Co2GaAl in P4/mmm was studied in DFT (r2SCAN), where its magnitude of the Ga quadrupole coupling constant equals 1.87 MHz, its highest zero-field quadrupole resonance frequency of the Ga nuclei equals 0.936 MHz, its aluminum electric field gradient (V<sub>zz</sub>) equals 0.57 ×10²¹ V/m², its (V<sub>xx</sub> − V<sub>yy</sub>)/V<sub>zz</sub> at the Al site equals 0.00, its magnitude of the Al quadrupole coupling constant equals 2.04 MHz and its highest zero-field quadrupole resonance frequency of the Al nuclei equals 0.611 MHz.

AuNb<sub>2</sub>Ta in Cmmm was studied in DFT (r2SCAN), where its magnitude of the Nb quadrupole coupling constant equals 40.0 MHz and its highest zero-field quadrupole resonance frequency of the Nb nuclei equals 6.66 MHz.

Within DFT (r2SCAN), Zr<sub>3</sub>MgN in Cmcm is found to have a magnitude of the N quadrupole coupling constant of 0.342 MHz and a highest zero-field quadrupole resonance frequency of the N nuclei of 0.272 MHz.

In<sub>2</sub>Ag<sub>2</sub>Pd<sub>2</sub>ZrMg in P-4m2 was studied in DFT (r2SCAN), where its magnitude of the Zr quadrupole coupling constant equals 9.24 MHz, its highest zero-field quadrupole resonance frequency of the Zr nuclei equals 2.77 MHz, its palladium electric field gradient (V<sub>zz</sub>) equals 2.28 ×10²¹ V/m², its (V<sub>xx</sub> − V<sub>yy</sub>)/V<sub>zz</sub> at the Pd site equals 0.71, its magnitude of the Pd quadrupole coupling constant equals 36.5 MHz and its highest zero-field quadrupole resonance frequency of the Pd nuclei equals 10.1 MHz.

Within r²SCAN+rVV10, C<sub>20</sub>H<sub>22</sub>Br<sub>2</sub>N<sub>2</sub>O<sub>2</sub> in P-1 is found to have a magnitude of the N quadrupole coupling constant of 1.20 MHz, a highest zero-field quadrupole resonance frequency of the N nuclei of 0.952 MHz, a bromine electric field gradient (V<sub>zz</sub>) of -3.75 ×10²¹ V/m², a (V<sub>xx</sub> − V<sub>yy</sub>)/V<sub>zz</sub> at the Br site of 0.25, a magnitude of the Br quadrupole coupling constant of 28.0 MHz and a highest zero-field quadrupole resonance frequency of the Br nuclei of 14.1 MHz.

Within DFT (r2SCAN), LaMg2Sn2 in P4/mmm is found to have a magnitude of the Mg quadrupole coupling constant of 2.90 MHz, a highest zero-field quadrupole resonance frequency of the Mg nuclei of 0.853 MHz, a tin electric field gradient (V<sub>zz</sub>) of 13.2 ×10²¹ V/m² and a (V<sub>xx</sub> − V<sub>yy</sub>)/V<sub>zz</sub> at the Sn site of 0.00.

Within DFT (r2SCAN), Fe<sub>9</sub>LaGe<sub>4</sub> in I4/mcm is found to have a magnitude of the Ge quadrupole coupling constant of 28.5 MHz and a highest zero-field quadrupole resonance frequency of the Ge nuclei of 4.38 MHz.

Within r²SCAN+rVV10, TiBa<sub>2</sub>S<sub>4</sub> in I4/mmm is found to have a magnitude of the Ti quadrupole coupling constant of 1.55 MHz and a highest zero-field quadrupole resonance frequency of the Ti nuclei of 0.332 MHz.